Calculated properties

Task: estimate the r²SCAN+rVV10 result for Li(O2)4 (P2/m).
Answer: Li-site Vzz -0.12 ×10²¹ V/m², lithium electric field gradient (EFG) asymmetry parameter 0.57, magnitude of e²qQ/h at the Li site 0.114 MHz and highest pure quadrupole resonance frequency of lithium 0.060 MHz

Task: estimate the r²SCAN result for Cs4KLiGa2F12 (R-3m).
Answer: electron DOS effective mass 0.49 m₀, conduction-band effective DOS at room temperature 8.7e+18 cm⁻³, energy offset of the second conduction band from the first 1.32 eV, mdh* 20 m₀, 300 K effective density of valence-band states NV 2.3e+21 cm⁻³ and energy offset between the first and second valence bands 0.04 eV